{"compound": "S", "space_group": "P3₂21", "system": "+1.5% uniaxial strain along [0001], other dimensions held", "method": "PET-OMat-S+D3(BJ) (machine-learned potential)", "remark": "doubtful: it relaxed to a cell whose proportions differ from the given one's by over 8%", "lowest zone-center optical phonon frequency (negative if imaginary) [cm^-1]": 38.05}
{"compound": "CaRu₂Al₃", "space_group": "P4/mmm", "method": "r2SCAN meta-GGA", "lowest zone-center optical phonon frequency (negative if imaginary) [cm^-1]": 99.86}
{"compound": "Ga₂PN", "space_group": "P4/mmm", "method": "GGA-PBEsol", "lowest zone-center optical phonon frequency (negative if imaginary) [cm^-1]": -233.0}
{"compound": "gamma′-TiCo₃", "system": "-1.2% biaxial strain in the (111) plane", "method": "r2SCAN meta-GGA", "remark": "doubtful", "lowest zone-center optical phonon frequency (negative if imaginary) [cm^-1]": 188.5}
{"compound": "ordered PbSe₀.₇₅S₀.₂₅", "space_group": "Cm", "system": "on the lattice of Sn4Se3S", "method": "r2SCAN meta-GGA", "lowest zone-center optical phonon frequency (negative if imaginary) [cm^-1]": 12.13}
{"compound": "ordered In₀.₇₅Ga₀.₂₅S", "space_group": "R3m", "method": "r2SCAN+D3(BJ)", "lowest zone-center optical phonon frequency (negative if imaginary) [cm^-1]": 20.92}
{"compound": "CdGaSbTe", "space_group": "R3m", "system": "+0.75% biaxial strain in the (0001) plane", "method": "DFT-LDA", "lowest zone-center optical phonon frequency (negative if imaginary) [cm^-1]": 34.42}
{"compound": "LiCuSc₂S₄", "space_group": "I-42m", "method": "DFT-LDA", "lowest zone-center optical phonon frequency (negative if imaginary) [cm^-1]": 74.06, "mean high-frequency relative permittivity": 6.758, "directionally averaged long-wavelength refractive index": 2.600}
{"compound": "Gd₂Ru₃Pt", "space_group": "R-3m", "method": "SevenNet-0 (machine-learned potential)", "lowest zone-center optical phonon frequency (negative if imaginary) [cm^-1]": 52.70}
{"compound": "NaNbO2", "space_group": "R3m", "method": "GGA-PBEsol", "lowest zone-center optical phonon frequency (negative if imaginary) [cm^-1]": 167.5, "mean high-frequency relative permittivity": 7.917, "lattice thermal conductivity at room temperature, averaged over x, y and z [W/(m·K)]": 27.18, "κ_L (⊥ c, 300 K) [W/(m·K)]": 36.89, "lattice thermal conductivity parallel to c (300 K) [W/(m·K)]": 7.755, "lattice thermal conductivity (κ_xx + κ_yy + κ_zz)/3 at room temperature with one isotope per element [W/(m·K)]": 27.20}
{"compound": "CsKWO₂F₄", "space_group": "Cm", "system": "-1.5% biaxial strain in the (001) plane", "method": "r2SCAN meta-GGA", "lowest zone-center optical phonon frequency (negative if imaginary) [cm^-1]": 48.48, "mean high-frequency relative permittivity": 2.482, "directionally averaged long-wavelength refractive index": 1.575}
{"compound": "CuHg2InSe4", "space_group": "I-4", "system": "+1% biaxial strain in the (001) plane, other dimensions held", "method": "SevenNet-0 (machine-learned potential)", "lowest zone-center optical phonon frequency (negative if imaginary) [cm^-1]": 26.18}
{"compound": "Sr₂SnO₄", "space_group": "Cmce", "system": "at 5 GPa", "method": "GGA-PBEsol", "lowest zone-center optical phonon frequency (negative if imaginary) [cm^-1]": 31.42}
{"compound": "La₂FeAlO₆", "space_group": "I4/m", "system": "+1.5% biaxial strain in the (001) plane", "method": "r2SCAN meta-GGA", "remark": "not the ground state", "lowest zone-center optical phonon frequency (negative if imaginary) [cm^-1]": -92.97}
{"compound": "ordered Ga₀.₂₅In₀.₇₅As₀.₅P₀.₂₅Sb₀.₂₅", "space_group": "Cm", "method": "PET-OMat-S (machine-learned potential)", "lowest zone-center optical phonon frequency (negative if imaginary) [cm^-1]": 49.42}
{"compound": "ordered Si₀.₇₅Sn₀.₂₅", "space_group": "C2/m", "method": "GGA-PBEsol", "lowest zone-center optical phonon frequency (negative if imaginary) [cm^-1]": 44.26}
{"compound": "Ga₂Al₃N₃As₂", "space_group": "Imm2", "method": "GGA-PBEsol", "lowest zone-center optical phonon frequency (negative if imaginary) [cm^-1]": 85.04}
{"compound": "InS", "space_group": "Pnnm", "system": "-1.5% biaxial strain in the (010) plane", "method": "GGA-PBEsol", "remark": "doubtful: it relaxed to a cell whose proportions differ from the given one's by over 8%", "lowest zone-center optical phonon frequency (negative if imaginary) [cm^-1]": 41.03, "mean high-frequency relative permittivity": 10.99, "directionally averaged long-wavelength refractive index": 3.315}
{"compound": "GaNbO4", "space_group": "Pnc2", "method": "GGA-PBEsol", "lowest zone-center optical phonon frequency (negative if imaginary) [cm^-1]": 118.3, "mean high-frequency relative permittivity": 5.596, "lattice thermal conductivity at room temperature, averaged over x, y and z [W/(m·K)]": 4.977, "lattice thermal conductivity (κ_xx + κ_yy + κ_zz)/3 at room temperature with one isotope per element [W/(m·K)]": 4.986, "directionally averaged long-wavelength refractive index": 2.366}
{"compound": "Ga₃Al₃P₄Sb₂", "space_group": "Pmm2", "method": "GGA-PBEsol", "lowest zone-center optical phonon frequency (negative if imaginary) [cm^-1]": 49.63}
{"compound": "GdFe₂", "space_group": "F-43m", "method": "HSE06 hybrid DFT", "remark": "doubtful", "lowest zone-center optical phonon frequency (negative if imaginary) [cm^-1]": -27.79}
{"compound": "LiRuF₆", "space_group": "P312", "system": "+1.2% biaxial strain in the (0001) plane", "method": "SevenNet-l3i5+D3(BJ) (machine-learned potential)", "lowest zone-center optical phonon frequency (negative if imaginary) [cm^-1]": 109.6}
{"compound": "fluorite-type PtAl₂", "space_group": "Fm-3m", "method": "EAM (force field)", "lowest zone-center optical phonon frequency (negative if imaginary) [cm^-1]": 214.8}
{"compound": "CsYIn₂I₄Br₂", "space_group": "P1", "system": "+1% uniaxial strain along [001]", "method": "r2SCAN meta-GGA", "lowest zone-center optical phonon frequency (negative if imaginary) [cm^-1]": 25.03, "directionally averaged long-wavelength refractive index": 1.962}